Calculated properties

Q: What does r²SCAN give for SiTe2 [No. 14]?
A: The density is 4.36 g cm⁻³, the signed distance to the hull of all other phases (positive above) is 5 meV/atom and the cohesive energy (E_coh) is 3.17 eV per atom.
In experiments on SiTe2 (phase not stated), the density is 4.39 g/cm³.

Q: What does r²SCAN give for Hf3Fe6H8 [No. 88]?
A: The density is 9.37 g cm⁻³, the signed distance to the hull of all other phases (positive above) is 134 meV/atom, the cohesive energy (E_coh) is 4.04 eV per atom and the density of states at the Fermi energy is 0.37 per eV per atom.

Task: estimate the r2SCAN+rVV10 result for amorphous As35Se35Te30 (remark: a learned potential made the glass).
Answer: density 4.897 g cm⁻³, Young's modulus E 16.074 GPa, CN_avg 2.393, mean nearest-neighbour bond distance 2.542 Å and formation energy per atom (E_form) 0.036 eV per atom

Q: What does r2SCAN+rVV10 give for Ga4SnAs2Te [No. 121]?
A: The density is 5.41 g cm⁻³, the signed distance to the hull of all other phases (positive above) is 60 meV/atom and the cohesive energy (E_coh) is 3.28 eV per atom.